Calculated properties

formula  space group  method  result
Al3InAg  I4mm  r2SCAN meta-GGA  unit cell volume 195.7 Å³; number of atoms in the cell 10; volume per atom 19.57 Å³
Cu3SbS4  P-43m  WC  unit cell volume (8 atoms) 155.2 Å³
Ti3SnH  P4/mmm  r2SCAN meta-GGA  unit cell volume (5 atoms) 72.60 Å³
W7Cr2V3  Immm  DFT (PBEsol)  unit cell volume 341.1 Å³; number of atoms in the cell 24
Hf4PdC3  R-3m  r²SCAN+rVV10  unit cell volume (hexagonal axes, Z = 3) 336.0 Å³; volume per atom 14.00 Å³
wurtzite CdTe  P63mc  DFT (PBE)  unit cell volume (4 atoms) 145.1 Å³; volume per atom 36.28 Å³
α-quartz SiO2  P3221  DFT (PBEsol)  unit cell volume 108.7 Å³; number of atoms in the cell 9; volume per atom 12.08 Å³
ordered ScSe0.5Te0.5  P63/mmc  r2SCAN meta-GGA  unit cell volume 185.0 Å³; number of atoms in the cell 8
IrMoNbHf  F-43m  r2SCAN meta-GGA  unit cell volume 269.6 Å³; number of formula units Z 4
ZnHg2S3  P42/mmc  r²SCAN+rVV10  unit cell volume (12 atoms) 281.4 Å³
CaF2-type Ga2Pt  -  optB86b-vdW  unit cell volume 212.0 Å³; number of formula units Z 4
Ca3Au3Zn2  Cmcm  r2SCAN meta-GGA  unit cell volume 718.1 Å³; number of formula units Z 4; volume per atom 22.44 Å³